DFT results

r2SCAN+rVV10 gives monoclinic In₃BiSe [P2₁/m] a shear modulus of 15.6 GPa, a Young's modulus (Y) of 39.5 GPa, a Poisson's ratio ν of 0.27, a ρ_calc of 7.01 g/cm³, a bulk modulus B of 27.5 GPa and a universal anisotropy of 0.62. r²SCAN predicts that monoclinic Zr₄Mo₂In₃C₃ [C2/c] has a DOS at EF of 0.35 per eV per atom. r2SCAN+U gives rhombohedral ScIn₂CrO₆ [R3] a single-crystal elastic constant C11 of 326 GPa, a single-crystal elastic constant C12 of 160 GPa, a single-crystal elastic constant C13 of 127 GPa, a single-crystal elastic constant C33 of 248 GPa, a single-crystal elastic constant C44 of 89.7 GPa and a single-crystal elastic constant C14 of 3.2 GPa. r²SCAN gives FeRh2Pt6 [P42/mnm] an iron 3d density of states at the Fermi energy per eV per iron atom of 0.20, a rhodium 4d density of states at the Fermi energy per eV per rhodium atom of 1.20 and a platinum 5d density of states at the Fermi energy per eV per platinum atom of 0.72. r²SCAN predicts that tetragonal ScRh₂Al [P4/mmm] has a DOS at EF of 0.14 per eV per atom. r2SCAN+rVV10 and r2SCAN gives monoclinic PdSnSe₃ [C2/m] a mean energy of the longitudinal polar phonons of 22 meV. HSE06 gives ZrTeO5 [C2/c] a calculated smallest valence-to-conduction band separation at the same k-point of 4.12 eV, a calculated Eg (with SOC) of 3.68 eV and a calculated lowest direct bandgap including spin-orbit interaction of 4.13 eV. r²SCAN gives tetragonal La₅Ru₂Ga [I4/mcm] a modulus of the gallium nuclear quadrupole coupling e²Qq/h of 12.7 MHz and a frequency of the uppermost Ga NQR line of 6.35 MHz.